## CsK₂At₃ in P-3m1, No. 164
r²SCAN shifted to the HSE06 gap+SOC results
absorption threshold for vertical transitions at α = 1 μm⁻¹: 3.14 eV
theoretical absorption onset relative to the band gap: 0.02 eV
absorption threshold for vertical transitions at α = 10 μm⁻¹: 4.40 eV
direct contribution to the absorption coefficient at 589 nm: 0.00 per μm
limiting efficiency of a 0.5-micrometre-thick solar cell based on the direct absorption spectrum: 3.0 %

## Ni₂₄Pt₅ in I-43m, No. 217
DFT-r2SCAN results
largest atomic magnetic moment: 0.83 Bohr magnetons
magnetic polarization J: 0.68 T
magnitude of the spin polarization at the Fermi level: 75 %
energy change from FM to the most stable non-FM ordering: 40 meV per magnetic atom

## Cu2VSe4 in P-42m
r²SCAN+rVV10 results
per-atom electron population of the occupied Cu(3d) states: 9.6
normalized first moment of the occupied Cu 3d projected density of states about EF: -2.55 eV
per-atom electron population of the occupied V(3d) states: 3.9
normalized first moment of the occupied V 3d projected density of states about EF: -2.20 eV
per-atom electron population of the occupied Se(4p) states: 4.5
normalized first moment of the occupied Se 4p projected density of states about EF: -2.71 eV

## HfGe₂O₆ in C2/c, No. 15, p-type transport
HSE06+SOC results
Seebeck coefficient (1e+18 cm⁻³ doping, 300 K): 703 uV/K
Seebeck coefficient (1e+19 cm⁻³ doping, 300 K): 505 uV/K
Seebeck coefficient (1e+20 cm⁻³ doping, 300 K): 308 uV/K
Seebeck coefficient (1e+21 cm⁻³ doping, 300 K): 122 uV/K

## Gd₃SnO in Pm-3m, No. 221
r²SCAN+rVV10 results
crystal density: 9.03 g cm⁻³
signed distance to the hull of all other phases (positive above): 82 meV per atom
cohesion energy: 5.48 eV atom⁻¹
DOS at the Fermi level: 0.63 per eV per atom

## Ca3PdSn3Bi2 in P-62m
r²SCAN+rVV10 results
remark: elastically unstable
crystal density: 6.73 g cm⁻³

## Ca₂ZnO₃ in Cmc2₁, No. 36, Oᵢ defect
r²SCAN with HSE06 band edges results
luminescence band width at 300 K for capture of a hole by the defect with charge -2: 0.55 eV

## BiCuIrO₆ in Pc, No. 7
DFT-r2SCAN results
formation energy from the elements: -0.8 eV atom⁻¹